NpF<sub>5</sub> (I4/m)
functional: r2SCAN+rVV10
E<sub>hull</sub>: 22 meV/atom
atomisation energy per atom: 5.13 eV per atom
theoretical density: 6.16 g/cm3

TiP<sub>2</sub>Se<sub>6</sub> (R3), 600 K
functional: r2SCAN+rVV10
κ<sub>lat</sub> (a axis): 2.6 W m⁻¹ K⁻¹
lattice thermal conductivity along the b axis: 2.6 W m⁻¹ K⁻¹
c-axis phonon thermal conductivity k<sub>ph</sub>: 0.54 W m⁻¹ K⁻¹

Pb2Ti4O9F2 (C2/m)
functional: r2SCAN shifted to the HSE06 gap
refractive index at 589 nm normal to the bc plane: 2.28
refractive index along the b axis at 589 nm: 2.33
c-axis refractive index at 589 nm: 2.35

Hf<sub>3</sub>TaAl<sub>2</sub>C<sub>2</sub> (P3m1)
functional: r²SCAN
Hf 5d orbital occupancy per atom: 3.0
occupied Hf 5d band center relative to the Fermi level: -2.75 eV
Ta 5d orbital occupancy per atom: 3.9
occupied Ta 5d band center relative to the Fermi level: -3.01 eV
Al 3p orbital occupancy per atom: 2.2
occupied Al 3p band center relative to the Fermi level: -2.53 eV

Ga<sub>2</sub>Te<sub>5</sub> (Cmc2<sub>1</sub>), negative charge carriers (e⁻)
functional: r2SCAN+SOC
remark: The undoped crystal's own electrons and holes change the coefficient by 10 μV/K or more up to 10¹⁹ per cm³ at 900 K, and the second set's often at heavier doping and lower temperature too. Those values hang on the gap, and on giving electrons and holes the same relaxation time. r2SCAN usually makes a gap too narrow
thermoelectric power at 600 K and a carrier density of 1e+18 cm⁻³: -615 μV K⁻¹
thermoelectric power at 600 K and a carrier density of 1e+19 cm⁻³: -418 μV K⁻¹
thermoelectric power at 600 K and a carrier density of 1e+20 cm⁻³: -222 μV K⁻¹
thermoelectric power at 600 K and a carrier density of 1e+21 cm⁻³: -43 μV K⁻¹

CaCd<sub>2</sub>Sb<sub>2</sub> (P-3m1), free holes
functional: r2SCAN+SOC
remark: The undoped crystal's own electrons and holes change the coefficient by 10 μV/K or more up to 10¹⁸ per cm³ at 600 K and up to 10¹⁹ at 900 K, and the second set's often at heavier doping and lower temperature too. Those values, of which some even have their sign reversed, hang on the gap, and on giving electrons and holes the same relaxation time. r2SCAN usually makes a gap too narrow. HSE06 gives these bands a gap of 0.56 eV
thermoelectric power at room temperature and a carrier density of 1e+18 cm⁻³: 287 μV K⁻¹
thermoelectric power at room temperature and a carrier density of 1e+19 cm⁻³: 144 μV K⁻¹
thermoelectric power at room temperature and a carrier density of 1e+20 cm⁻³: 85 μV K⁻¹

Mg6ZnAl2 (P-62m)
functional: r²SCAN
Al quadrupolar coupling constant C<sub>Q</sub> (absolute value): 7.49 MHz
highest NQR transition frequency for Al: 2.25 MHz

SrAg<sub>3</sub>Ni<sub>4</sub>O<sub>12</sub> (Im-3)
functional: r2SCAN+U
remark: metallic, and in good metals electrons carry most of the heat
ratio of bulk modulus to shear modulus: 1.98
longitudinal sound velocity: 6.51 km/s
shear wave velocity: 3.58 km/s
mean sound speed: 3.99 km/s
T<sub>Debye</sub>: 548 K
theoretical minimum κ<sub>L</sub>: 1.6 W m⁻¹ K⁻¹

Sr<sub>4</sub>Ti<sub>3</sub>IrO<sub>12</sub> (P4/m)
functional: r2SCAN+U
remark: without LO-TO splitting
highest optical phonon frequency at Γ: 825 1/cm

Sr<sub>2</sub>ZrNb<sub>4</sub>O<sub>9</sub> (P4/mmm)
functional: r²SCAN
theoretical density: 6.12 g/cm3
energy relative to competing phases: 28 meV/atom
atomisation energy per atom: 6.71 eV per atom
total density of states (TDOS) at E<sub>F</sub>: 0.17 per eV per atom

Sr<sub>2</sub>RhTaO<sub>6</sub> (I4/m), rhodium-on-tantalum antisite
functional: r2SCAN with HSE06 band edges
remark: further charges may be stable
E(-/2-) - E<sub>VBM</sub>: 1.67 eV
E<sub>CBM</sub> - E(-/2-): 1.35 eV

Tl<sub>4</sub>Sn<sub>5</sub>Sb<sub>8</sub>Se<sub>24</sub> (C2/m)
functional: r2SCAN+rVV10
Tl 6s orbital occupancy per atom: 1.9
occupied Tl 6s band center relative to the Fermi level: -4.92 eV
Tl 6p orbital occupancy per atom: 1.0
Sn 5s orbital occupancy per atom: 1.3
occupied Sn 5s band center relative to the Fermi level: -8.29 eV
Sn 5p orbital occupancy per atom: 2.1